First-principles data

We ran r²SCAN on tetragonal Ga<sub>5</sub>Ir<sub>4</sub>Ru in P4/mmm and found that its mean Bader charge (Ru) is -0.60 e, its mean Bader charge (Ir) is -0.89 e and its mean Bader charge (Ga) is 0.83 e.

When TlSrFe2Cl8 in C2/m is calculated with r²SCAN+U+rVV10, the mean Bader charge (Tl) is 0.81 e, the mean Bader charge (Sr) is 1.65 e, the mean Bader charge (Fe) is 1.50 e and the mean Bader charge (Cl) is -0.68 e.

We ran r²SCAN on orthorhombic AgAu<sub>2</sub> in Cmcm and found that its mean Bader charge (Ag) is 0.26 e and its mean Bader charge (Au) is -0.13 e.

When orthorhombic CaYbZn<sub>4</sub> in Imm2 is calculated with r²SCAN, the mean Bader charge (Ca) is 1.35 e, the mean Bader charge (Yb) is 1.33 e and the mean Bader charge (Zn) is -0.67 e.

When triclinic CaF<sub>6</sub>Nb in P-1 is calculated with r²SCAN, the mean Bader charge (Ca) is 1.72 e, the mean Bader charge (Nb) is 2.76 e and the mean Bader charge (F) is -0.75 e.

When CaTaNb2O8 in Cmmm is calculated with r²SCAN, the mean Bader charge (Ca) is 1.61 e, the mean Bader charge (Ta) is 3.06 e, the mean Bader charge (Nb) is 2.71 e and the mean Bader charge (O) is -1.26 e.

We ran r²SCAN on trigonal Pm<sub>6</sub>S<sub>14</sub>Si<sub>2</sub>Zn in P3 and found that its mean Bader charge (Pm) is 1.98 e, its mean Bader charge (Zn) is 0.98 e, its mean Bader charge (Si) is 2.72 e and its mean Bader charge (S) is -1.31 e.

We ran r²SCAN+U on monoclinic AlNiO<sub>6</sub>Y<sub>2</sub> in P2<sub>1</sub>/c and found that its mean Bader charge (Y) is 2.24 e, its mean Bader charge (Ni) is 1.45 e, its mean Bader charge (Al) is 2.58 e and its mean Bader charge (O) is -1.42 e.

We ran r²SCAN+rVV10 on cubic Cl<sub>6</sub>NbRb<sub>2</sub> in Fm-3m and found that its mean Bader charge (Rb) is 0.88 e, its mean Bader charge (Nb) is 2.20 e and its mean Bader charge (Cl) is -0.66 e.

When cubic Ba<sub>2</sub>Ca<sub>6</sub>Rh in Fm-3m is calculated with r²SCAN, the mean Bader charge (Ba) is 0.61 e, the mean Bader charge (Ca) is 0.40 e and the mean Bader charge (Rh) is -3.65 e.

We ran r²SCAN+U+rVV10 on tetragonal Br<sub>4</sub>Rb<sub>2</sub>V in I4/mmm and found that its mean Bader charge (Rb) is 0.86 e, its mean Bader charge (V) is 1.36 e and its mean Bader charge (Br) is -0.77 e.

When rhombohedral C<sub>3</sub>OSe<sub>3</sub>Y<sub>8</sub> in R-3m is calculated with r²SCAN, the mean Bader charge (Y) is 1.70 e, the mean Bader charge (C) is -2.50 e, the mean Bader charge (O) is -1.55 e and the mean Bader charge (Se) is -1.52 e.

We ran r²SCAN on hexagonal AsCrRu in P-62m and found that its mean Bader charge (Cr) is 0.98 e, its mean Bader charge (Ru) is -0.36 e and its mean Bader charge (As) is -0.62 e.

We ran r²SCAN on trigonal AgIrO<sub>6</sub>Pt in P-31c and found that its mean Bader charge (Ag) is 1.06 e, its mean Bader charge (Pt) is 1.75 e, its mean Bader charge (Ir) is 2.18 e and its mean Bader charge (O) is -0.83 e.

When orthorhombic BiCa<sub>2</sub>GaSb in Pmmn is calculated with r²SCAN+rVV10, the mean Bader charge (Ca) is 1.39 e, the mean Bader charge (Ga) is -0.54 e, the mean Bader charge (Bi) is -0.81 e and the mean Bader charge (Sb) is -1.43 e.

When hexagonal Au<sub>6</sub>InLi in P-6m2 is calculated with r²SCAN, the mean Bader charge (Li) is 0.89 e, the mean Bader charge (Au) is -0.31 e and the mean Bader charge (In) is 0.99 e.